Simulation summary

DFT (r2SCAN) predicts that Mg2ZnO3 [P4/mmm] has a net magnetic moment μ of 0.00 μB/atom.